Calculated properties

Formula & Space group & Functional & Result \\
\hline
Pd12Cu5Au & C2/m & DFT (r2SCAN) & unit cell volume (Z = 2) 512.6 Å³ \\
Sr2ScNbO6 & P4/mmm & DFT-PBEsol & unit cell volume 131.5 Å³; number of atoms in the cell 10 \\
BaAu2O4 & I4_1/a & MACE-MPA-0 (machine-learned potential) & unit cell volume 449.4 Å³; number of atoms in the cell 28 \\
ZnInAsSe & R3m & DFT-PBEsol & unit cell volume (hexagonal axes, 12 atoms) 305.4 Å³ \\
ZrTaSi & P4/nmm & r²SCAN-L & unit cell volume (Z = 2) 109.1 Å³ \\
Y3PdZn2 & P4/mmm & DFT (r2SCAN) & unit cell volume 133.0 Å³; number of atoms in the cell 6 \\
WMo4 & C2/m & DFT-PBEsol & unit cell volume 154.0 Å³; number of formula units Z 2; volume per atom 15.40 Å³ \\
cubic CsPbBr3 & Pm-3m & DFT (r2SCAN) & unit cell volume 208.8 Å³; number of formula units Z 1; volume per atom 41.77 Å³ \\
YTeCl & P6_3mc & r²SCAN+rVV10 & unit cell volume 186.2 Å³; number of atoms in the cell 6 \\
La6N2Se3S & C2 & DFT (r2SCAN) & unit cell volume 588.7 Å³; number of formula units Z 2; volume per atom 24.53 Å³ \\
RbLa2PS2 & P-3m1 & r²SCAN+rVV10 & unit cell volume 176.9 Å³; number of atoms in the cell 6; volume per atom 29.48 Å³ \\
MgCd2ZnTe4 & R3m & DFT-PBEsol & unit cell volume (hexagonal axes, 24 atoms) 776.9 Å³ \\
V2WTa & Fm-3m & PET-OMat-S (machine-learned potential) & unit cell volume (16 atoms) 243.9 Å³ \\
Ag3Rh2NpS6 & C2/m & DFT (r2SCAN) & unit cell volume 439.0 Å³; number of formula units Z 2; volume per atom 18.29 Å³ \\
LiMgF3 & Pnma & DFT (r2SCAN) & unit cell volume (20 atoms) 196.2 Å³; volume per atom 9.810 Å³ \\
Mg2GeSn3O6 & Cm & DFT (r2SCAN) & unit cell volume 413.3 Å³; number of formula units Z 2 \\
LiCd2InS4 & I-42m & DFT (r2SCAN) & unit cell volume 385.9 Å³; number of formula units Z 2; volume per atom 24.12 Å³ \\
Zn5TeSe4 & I-4m2 & HSE06+D3 & unit cell volume 464.8 Å³; number of formula units Z 2 \\
half-Heusler HfPdSn & - & PET-MAD-S 1.6 (machine-learned potential) & unit cell volume 252.1 Å³; number of atoms in the cell 12; volume per atom 21.01 Å³ \\
YAg2 & I4/mmm & hybrid DFT (HSE06) & unit cell volume 129.2 Å³; number of formula units Z 2 \\
SnGeIn4Te8 & P2/m & r²SCAN+rVV10 & unit cell volume 432.5 Å³; number of formula units Z 1 \\
Ti3AlN & P4/mbm & DFT (r2SCAN) & unit cell volume (Z = 2) 138.6 Å³ \\
MoW7 & Im-3m & DFT-PBEsol & unit cell volume 250.2 Å³; number of formula units Z 2 \\
RbAuPuSe3 & Cmcm & r²SCAN+rVV10 & unit cell volume (Z = 4) 669.6 Å³; volume per atom 27.90 Å³ \\
rhombohedral YOF & R-3m & DFT (r2SCAN) & unit cell volume (hexagonal axes) 236.2 Å³; number of formula units Z 6; volume per atom 13.12 Å³ \\
Sn2SeS3 & Pmc2_1 & DFT (LDA) & unit cell volume 263.0 Å³; number of formula units Z 2; volume per atom 21.92 Å³ \\
BaPt4In6 & I-42m & PET-OMat-S (machine-learned potential) & unit cell volume (22 atoms) 520.7 Å³; volume per atom 23.67 Å³ \\
LuAuSn & F-43m & DFT (r2SCAN) & unit cell volume (12 atoms) 287.9 Å³ \\
Re2C & P6_3/mmc & BLYP & unit cell volume (Z = 2) 72.78 Å³ \\
ordered PbZr0.5Ti0.5O3 & Amm2 & DFT-PBE & unit cell volume (20 atoms) 287.0 Å³ \\
β-W & - & BEEF-vdW & unit cell volume 131.5 Å³; number of atoms in the cell 8 \\
ZrTiPd2Si2 & R3m & DFT-PBEsol & unit cell volume (hexagonal axes) 312.3 Å³; number of formula units Z 3; volume per atom 17.35 Å³ \\